compound, symmetry, functional, result
scheelite LuLiF4, -, DFT (PBEsol), cell volume V (24 atoms) 275.4 Å³
Mo3NbZr2, R-3m, PET-MAD-S 1.6 (machine-learned potential), "unit cell volume (hexagonal axes, 18 atoms) 339.9 Å³"
TaTiS4, P-3m1, r2SCAN meta-GGA, conventional cell volume 121.3 Å³; number of atoms in the cell 6
fluorite-type Ga2Pt, -, DFT (PBEsol), unit cell volume 207.5 Å³; number of formula units Z 4
AuYP, P-6m2, optPBE-vdW, unit cell volume 61.14 Å³; number of atoms in the cell 3
Hf3Ge2, P4/mbm, HSE06 hybrid DFT, unit cell volume (10 atoms) 188.5 Å³
Ti3NbGe4Si4, C2, DFT (PBEsol), unit cell volume (Z = 2) 354.2 Å³
Sr2SiB2O7, P-42_1m, r2SCAN meta-GGA, conventional cell volume (Z = 2) 267.1 Å³
Ni4Co2P3, Amm2, PET-OMat-S (machine-learned potential), unit cell volume 195.8 Å³; number of atoms in the cell 18
Sb2O3, P4_2/mcm, DFT (PBEsol), volume of the conventional unit cell 146.5 Å³; number of formula units Z 2; volume per atom 14.65 Å³
epsilon-TaN, P-62m, PET-OMat-S (machine-learned potential), unit-cell volume 69.36 Å³; number of formula units Z 3
VLi7O6, R3, PBE+U, conventional cell volume (hexagonal axes) 371.7 Å³; number of atoms in the cell 42; volume per atom 8.850 Å³
InMgCl3, Pm-3m, SevenNet-0 (machine-learned potential), unit cell volume (5 atoms) 125.4 Å³
CoFe3Zr2, R-3m, DFT (PBE), volume of the unit cell (hexagonal axes) 253.6 Å³; number of formula units Z 3; volume per atom 14.09 Å³
Pd2GdP2, I4/mmm, r2SCAN meta-GGA, volume of the unit cell 166.3 Å³; number of atoms in the cell 10
In8Ag3Au, Pm-3m, DFT (PBEsol), volume of the conventional unit cell 281.7 Å³; number of atoms in the cell 12